Calculated properties

Crystal & Symmetry & System & Theory & Remark & Result \\
\hline
B1 In3 Sb4 & R$\bar{3}$m, rhombohedral & P = 6 GPa & r2SCAN meta-GGA & doubtful: it relaxed to a cell whose proportions differ from the given one's by over 8% & volume 23.0 Å³ per atom \\
Ga1 N1 Sc1 Ti2 & P4/mmm, tetragonal & - & r2SCAN meta-GGA & - & formation enthalpy -1.11 eV/atom \\